Calculated properties

We ran PBE+U on NaCoSiO4 (Pnma) and found that its volume of the unit cell is 315.6 Å³ and its number of atoms in the cell is 28.

When Mg₆SSeTe₄ (Cm) is calculated with rMS-RPBEl, the unit cell volume (24 atoms) is 754.0 Å³.

When ReP2 (P63/mmc) is calculated with DFT (PBEsol), the unit cell volume (Z = 2) is 92.43 Å³ and the volume per atom is 15.40 Å³.

When Pb2CaNSb (P4/mmm) is calculated with DFT (PBEsol), the unit cell volume is 119.9 Å³ and the number of atoms in the cell is 5.

We ran revTPSS on monoclinic Pt₃Si and found that its volume of the conventional unit cell (Z = 4) is 232.5 Å³.

We ran DFT (PBE) on GaIn₂O₆Sc (R3) and found that its cell volume V (hexagonal axes) is 382.1 Å³ and its number of atoms in the cell is 30.

When cubic AsB is calculated with LAK, the cell volume V (Z = 4) is 112.7 Å³.

We ran PET-OMAD-S (machine-learned potential) on As₃GaPSb₃ (R3m) and found that its cell volume (hexagonal axes, 24 atoms) is 751.2 Å³ and its volume per atom is 31.30 Å³.

We ran PET-MAD-S 1.6 (machine-learned potential) on SiTi (R3̄m) (remark: doubtful: it relaxed to a cell whose proportions differ from the given one's by over 8%) and found that its volume of the unit cell (hexagonal axes) is 91.20 Å³ and its number of formula units Z is 3.

We ran DFT (PBEsol) on GeSc₂SeTe₃ (Imm2) and found that its unit-cell volume (Z = 2) is 371.7 Å³.

When Mg2CdZn2O5 (R3m) is calculated with HSEsol+SOC, the cell volume V (hexagonal axes) is 370.7 Å³, the number of formula units Z is 3 and the volume per atom is 12.36 Å³.

When TiSiO4 (C2/m) is calculated with DFT (r2SCAN), the unit cell volume is 239.7 Å³ and the number of formula units Z is 4.

We ran DFT (r2SCAN) on Zn2MnWN4 (I-42m) and found that its conventional cell volume (16 atoms) is 197.9 Å³ and its volume per atom is 12.37 Å³.

We ran DFT (PBE) on CGe₇ (P3m1) and found that its conventional cell volume (Z = 1) is 167.7 Å³.

We ran DFT (r2SCAN) on cubic O₃PbTi and found that its volume of the conventional unit cell (5 atoms) is 61.14 Å³.

When Cs₂I₆LiY (Fm3̄m) is calculated with N12, the volume of the unit cell (40 atoms) is 1700 Å³.

When Bi₃In₅ (I4/mcm) is calculated with DFT (r2SCAN), the unit cell volume (32 atoms) is 924.5 Å³.

We ran PET-OMAD-S (machine-learned potential) on 2H-AlN and found that its unit-cell volume is 41.87 Å³ and its number of atoms in the cell is 4.

When Ru4Rh5 (I4/mmm) is calculated with DFT (PBEsol), the conventional cell volume is 241.8 Å³, the number of formula units Z is 2 and the volume per atom is 13.43 Å³.

We ran DFT (r2SCAN) on KMn2F7 (Cmmm) and found that its volume of the unit cell is 274.1 Å³ and its number of formula units Z is 2.

We ran DFT (PBEsol) on MnNi2Co (P3m1) and found that its unit-cell volume is 41.05 Å³ and its number of atoms in the cell is 4.

We ran SOGGA on Al₂GeNi₂Ru (I4/mmm) and found that its unit cell volume is 293.7 Å³ and its number of atoms in the cell is 24.

When CsCl-type AlIr is calculated with WC, the unit-cell volume is 26.83 Å³ and the number of formula units Z is 1.

We ran DFT (PBEsol) on rock-salt ZrN (Fm-3m) and found that its unit cell volume is 94.47 Å³ and its number of formula units Z is 4.

We ran DFT (r2SCAN) on HfMn₄Ta (P6̄m2) and found that its unit-cell volume (12 atoms) is 180.0 Å³.

We ran r2SCANh on InMg₁₁S₈Se₄ (P1) and found that its unit cell volume is 1159 Å³ and its number of atoms in the cell is 48.

When Bi₂F₈Zn (C2/m) is calculated with hybrid DFT (HSE06), the unit cell volume is 326.3 Å³ and the number of atoms in the cell is 22.

We ran EAM (force field) on AgTi (P4/mmm) and found that its cell volume is 35.43 Å³ and its number of atoms in the cell is 2.

When BaMgNa₂O₈P₂ (P3̄) is calculated with MACE-MPA-0+D3(BJ) (machine-learned potential), the unit cell volume (Z = 1) is 171.5 Å³ and the volume per atom is 12.25 Å³.

When HfZrO4 (P-4m2) is calculated with AM05, the volume of the unit cell (6 atoms) is 66.37 Å³.

We ran HSEsol on Cs2Te2 (Pbam) and found that its conventional cell volume is 345.2 Å³ and its number of atoms in the cell is 8.

When AgPt (R3̄m) is calculated with EAM (force field), the cell volume V (hexagonal axes) is 188.5 Å³ and the number of atoms in the cell is 12.